Calculated properties

When In2S3 (Cc) is calculated with r2SCAN meta-GGA, the orientationally averaged effective hole mass (harmonic average) is 0.810 mₑ. When H3Se2 (P1) is calculated with r2SCAN meta-GGA (remark: doubtful), the orientationally averaged effective hole mass (harmonic average) is 2.747 mₑ. We ran r2SCAN+D3(BJ) on WMoAs2Br2 (P3m1) (ε_biax = -2% in the (0001) plane) and found that its orientationally averaged effective hole mass (harmonic average) is 1.624 mₑ. We ran r2SCAN+SOC on BaGeP2 (I-42d) and found that its orientationally averaged effective hole mass (harmonic average) is 0.411 mₑ. We ran r2SCAN meta-GGA on ScO2 (C2/m) (remark: doubtful) and found that its orientationally averaged effective hole mass (harmonic average) is 2.499 mₑ. When ordered Li3As0.5Sb0.5 (P-6m2) is calculated with GGA-PBEsol, the orientationally averaged effective hole mass (harmonic average) is 0.408 mₑ, the Hill shear modulus is 27.27 GPa, the VRH-averaged elastic modulus E is 63.80 GPa, the stiffness matrix element C11 is 81.41 GPa and the stiffness matrix element C12 is 19.21 GPa. When CdPb2HgSTe3 (Pm) is calculated with r2SCAN meta-GGA, the orientationally averaged effective hole mass (harmonic average) is 0.408 mₑ and the highest Γ-point phonon frequency of the simulation cell is 261.9 1/cm. We ran GGA-PBEsol on ordered Al0.5Ga1.5Se3 (P1) and found that its orientationally averaged effective hole mass (harmonic average) is 0.402 mₑ, its Hill shear modulus is 21.42 GPa, its VRH-averaged elastic modulus E is 52.55 GPa, its Poisson's ratio (Hill) is 0.227 and its longitudinal sound speed in the polycrystalline material is 3.550 km s⁻¹. We ran GLLB-SC on CdZn3S3Se (P3m1) and found that its orientationally averaged effective hole mass (harmonic average) is 0.410 mₑ. When B4P3As (R3m) is calculated with r2SCAN meta-GGA, the orientationally averaged effective hole mass (harmonic average) is 0.260 mₑ. We ran AM05 on Zn5SSe3Te (Imm2) (remark: doubtful) and found that its orientationally averaged effective hole mass (harmonic average) is 0.280 mₑ. We ran r2SCAN meta-GGA on TiGeO4 (I-4m2) (ε_biax = +1.2% in the (001) plane) and found that its orientationally averaged effective hole mass (harmonic average) is 1.831 mₑ. We ran DFT-LDA on ordered Ge0.25Sn0.75O2 (P2/m) and found that its orientationally averaged effective hole mass (harmonic average) is 1.437 mₑ. We ran r2SCAN meta-GGA on InTlF6 (R-3) (remark: doubtful) and found that its orientationally averaged effective hole mass (harmonic average) is 2.192 mₑ. When Y2O2Te (I4/mmm) (+1% biaxial strain in the (110) plane) is calculated with r2SCAN meta-GGA, the orientationally averaged effective hole mass (harmonic average) is 0.442 mₑ, the strain energy is 2.078 meV/atom and the mean in-plane stress (negative in compression) is 1.706 GPa. We ran r2SCAN meta-GGA on Ba2RaAl3Si3H3 (R3) and found that its orientationally averaged effective hole mass (harmonic average) is 0.750 mₑ, its optical transition energy (median) is 3.096 eV and its energy relative to the composition-weighted average of RaAlSiH and BaAlSiH in their P3m1 forms is 2.149 meV/atom. We ran GGA-PBEsol on La2LuNbO7 (Ama2) and found that its orientationally averaged effective hole mass (harmonic average) is 1.516 mₑ. We ran GGA-PBEsol on Mg2ZrTiNi4Bi4 (I-4) (remark: doubtful: the gap is so narrow that the bands may be inverted) and found that its orientationally averaged effective hole mass (harmonic average) is 0.407 mₑ. When YScTl2Se4 (P2/m) is calculated with MS1, the orientationally averaged effective hole mass (harmonic average) is 0.263 mₑ. We ran SCAN on GaBN2 (P3m1) (-2% biaxial strain in the (0001) plane) and found that its orientationally averaged effective hole mass (harmonic average) is 0.688 mₑ, its strain energy is 12.35 meV/atom and its mean in-plane stress (negative in compression) is -11.38 GPa. We ran rVV10 on a sheet of SbSeO (C2) (1 layer) and found that its orientationally averaged effective hole mass (harmonic average) is 0.276 mₑ. When Ti4CoIr3As4 (P-43m) is calculated with GGA-PBEsol, the orientationally averaged effective hole mass (harmonic average) is 0.513 mₑ, the Hill shear modulus is 72.97 GPa, the VRH-averaged elastic modulus E is 193.3 GPa, the highest Γ-point phonon frequency of the simulation cell is 316.9 1/cm, the energy relative to the composition-weighted average of TiIrAs and TiCoAs in their F-43m forms is 16.42 meV/atom and the Poisson's ratio (Hill) is 0.325. We ran DFT-LDA on CFN (Imm2) (pressurized to 3 GPa) and found that its orientationally averaged effective hole mass (harmonic average) is 2.162 mₑ. When RbYRuH6 (F-43m) is calculated with N12 (remark: doubtful), the orientationally averaged effective hole mass (harmonic average) is 5.734 mₑ. We ran mTASK on HfSHCl (R3m) and found that its orientationally averaged effective hole mass (harmonic average) is 0.866 mₑ. We ran GGA-PBEsol on MgHgZn3Se5 (Imm2) and found that its orientationally averaged effective hole mass (harmonic average) is 0.246 mₑ. We ran r2SCAN meta-GGA on RbK3Na2P2 (P3m1) and found that its orientationally averaged effective hole mass (harmonic average) is 1.087 mₑ. When K2Al2S3Te (C2) is calculated with HSE06 hybrid DFT (remark: doubtful), the orientationally averaged effective hole mass (harmonic average) is 2.717 mₑ. When Pb2HfSe4 (I4/mmm) is calculated with r2SCAN meta-GGA (remark: doubtful), the orientationally averaged effective hole mass (harmonic average) is 0.182 mₑ. When CuCN (P6mm) (in the unit cell of AuCN) is calculated with DFT-LDA, the orientationally averaged effective hole mass (harmonic average) is 2.936 mₑ. When ZrMo2S8 (P-3m1) is calculated with rev-vdW-DF2, the orientationally averaged effective hole mass (harmonic average) is 0.677 mₑ. When ordered InSe0.75S0.25 (Pm) is calculated with r2SCAN+D3(BJ), the orientationally averaged effective hole mass (harmonic average) is 0.250 mₑ, the highest Γ-point phonon frequency of the simulation cell is 279.7 1/cm and the energy relative to the composition-weighted average of InS and InSe in their R-3m forms is 3.095 meV/atom.